DFT results

ZnP [Pbca]; DFT (r2SCAN); stiffness coefficient c11: 153 GPa; stiffness coefficient c12: 54.6 GPa; stiffness coefficient c13: 44.4 GPa; stiffness coefficient c22: 176 GPa; stiffness coefficient c23: 44.6 GPa; stiffness coefficient c33: 157 GPa
Ni2GaSbO6 [R3]; r2SCAN+U and HSE06; stiffness coefficient c11: 346 GPa; stiffness coefficient c12: 152 GPa; stiffness coefficient c13: 132 GPa; stiffness coefficient c33: 308 GPa; stiffness coefficient c44: 94.2 GPa; stiffness coefficient c14: 8.1 GPa
GeSb2Se4 [R3m]; r2SCAN+rVV10; stiffness coefficient c11: 92.6 GPa; stiffness coefficient c12: 27.9 GPa; stiffness coefficient c13: 21.5 GPa; stiffness coefficient c33: 37.3 GPa; stiffness coefficient c44: 23.9 GPa; stiffness coefficient c14: 12.1 GPa
Ag2ZnGa [Imm2]; DFT (r2SCAN); stiffness coefficient c11: 135 GPa; stiffness coefficient c12: 73.7 GPa; stiffness coefficient c13: 71.9 GPa; stiffness coefficient c22: 162 GPa; stiffness coefficient c23: 73.2 GPa; stiffness coefficient c33: 136 GPa
La2Rh2AuSi3 [Amm2]; DFT (r2SCAN); stiffness coefficient c11: 222 GPa; stiffness coefficient c12: 86.3 GPa; stiffness coefficient c13: 90.1 GPa; stiffness coefficient c22: 195 GPa; stiffness coefficient c23: 88.2 GPa; stiffness coefficient c33: 187 GPa
CaLaAgSi3 [Fmmm]; DFT (r2SCAN); stiffness coefficient c11: 180 GPa; stiffness coefficient c12: 37.0 GPa; stiffness coefficient c13: 55.5 GPa; stiffness coefficient c22: 113 GPa; stiffness coefficient c23: 35.4 GPa; stiffness coefficient c33: 175 GPa
SrCa3Au [Cm]; DFT (r2SCAN); stiffness coefficient c11: 34.6 GPa; stiffness coefficient c12: 16.9 GPa; stiffness coefficient c13: 12.6 GPa; stiffness coefficient c22: 35.4 GPa; stiffness coefficient c23: 19.4 GPa; stiffness coefficient c33: 26.8 GPa
Dy-211 (BaDy2CuO5); DFT (r2SCAN); stiffness coefficient c11: 248 GPa; stiffness coefficient c12: 81.8 GPa; stiffness coefficient c13: 95.4 GPa; stiffness coefficient c22: 301 GPa; stiffness coefficient c23: 71.2 GPa; stiffness coefficient c33: 195 GPa
CoCrTe4 [P2/m]; r2SCAN+rVV10; stiffness coefficient c46: 7.8 GPa
YMgGaS4 [Imma]; DFT (r2SCAN); stiffness coefficient c11: 131 GPa; stiffness coefficient c12: 42.8 GPa; stiffness coefficient c13: 54.4 GPa; stiffness coefficient c22: 130 GPa; stiffness coefficient c23: 60.8 GPa; stiffness coefficient c33: 112 GPa
TiGe2O6 [C2/c]; DFT (r2SCAN); stiffness coefficient c11: 165 GPa; stiffness coefficient c12: 64.8 GPa; stiffness coefficient c13: 61.7 GPa; stiffness coefficient c22: 156 GPa; stiffness coefficient c23: 59.1 GPa; stiffness coefficient c33: 168 GPa
LaAu6Al3 [P1]; DFT (r2SCAN); stiffness coefficient c44: 35.4 GPa; stiffness coefficient c55: 29.2 GPa; stiffness coefficient c66: 23.6 GPa; stiffness coefficient c14: 9.0 GPa; stiffness coefficient c15: -18.2 GPa; stiffness coefficient c16: 3.8 GPa
Hf2Te [C2/m]; DFT (r2SCAN); stiffness coefficient c11: 159 GPa; stiffness coefficient c12: 67.1 GPa; stiffness coefficient c13: 34.1 GPa; stiffness coefficient c22: 116 GPa; stiffness coefficient c23: 73.3 GPa; stiffness coefficient c33: 142 GPa
AgAlP2S6 [C2]; r2SCAN+rVV10; stiffness coefficient c11: 124 GPa; stiffness coefficient c12: 45.3 GPa; stiffness coefficient c13: 5.5 GPa; stiffness coefficient c22: 125 GPa; stiffness coefficient c23: 6.5 GPa; stiffness coefficient c33: 35.8 GPa
Ca6Ni5O15 [P2_1]; r2SCAN+U and HSE06; stiffness coefficient c11: 175 GPa; stiffness coefficient c12: 74.6 GPa; stiffness coefficient c13: 102 GPa; stiffness coefficient c22: 190 GPa; stiffness coefficient c23: 60.6 GPa; stiffness coefficient c33: 217 GPa
Mn4PdS8 [C2/m]; DFT (r2SCAN); stiffness coefficient c44: 22.6 GPa; stiffness coefficient c55: 13.5 GPa; stiffness coefficient c66: 43.7 GPa; stiffness coefficient c15: 4.9 GPa; stiffness coefficient c25: -4.6 GPa; stiffness coefficient c35: 3.8 GPa
Ti2Cu3 [P4/nmm]; DFT (r2SCAN); stiffness coefficient c11: 193 GPa; stiffness coefficient c12: 144 GPa; stiffness coefficient c13: 113 GPa; stiffness coefficient c33: 231 GPa; stiffness coefficient c44: 83.9 GPa; stiffness coefficient c66: 130 GPa
Sr5P4 [Cmce]; r2SCAN+rVV10; stiffness coefficient c11: 97.2 GPa; stiffness coefficient c12: 20.6 GPa; stiffness coefficient c13: 22.1 GPa; stiffness coefficient c22: 98.7 GPa; stiffness coefficient c23: 24.8 GPa; stiffness coefficient c33: 95.6 GPa
SrAu2Bi4 [Cmmm]; r2SCAN+rVV10; stiffness coefficient c44: 6.2 GPa; stiffness coefficient c55: 35.1 GPa; stiffness coefficient c66: 8.3 GPa
La2SnO [P4/nmm]; r2SCAN+rVV10; stiffness coefficient c11: 107 GPa; stiffness coefficient c12: 79.1 GPa; stiffness coefficient c13: 30.9 GPa; stiffness coefficient c33: 140 GPa; stiffness coefficient c44: 27.2 GPa; stiffness coefficient c66: 60.3 GPa
Sc2MgGa2 [P4/mbm]; DFT (r2SCAN); stiffness coefficient c11: 134 GPa; stiffness coefficient c12: 34.0 GPa; stiffness coefficient c13: 65.7 GPa; stiffness coefficient c33: 86.1 GPa; stiffness coefficient c44: 77.3 GPa; stiffness coefficient c66: 66.8 GPa
RuZn6 [Fm-3m]; DFT (r2SCAN); stiffness coefficient c11: 160 GPa; stiffness coefficient c12: 101 GPa; stiffness coefficient c44: 82.5 GPa
V2O3F [Cmcm]; r2SCAN+U; stiffness coefficient c11: 467 GPa; stiffness coefficient c12: 60.7 GPa; stiffness coefficient c13: 122 GPa; stiffness coefficient c22: 119 GPa; stiffness coefficient c23: 128 GPa; stiffness coefficient c33: 370 GPa
VZn8 [I4/mmm]; DFT (r2SCAN); stiffness coefficient c11: 148 GPa; stiffness coefficient c12: 50.2 GPa; stiffness coefficient c13: 83.2 GPa; stiffness coefficient c33: 138 GPa; stiffness coefficient c44: 60.5 GPa; stiffness coefficient c66: 38.5 GPa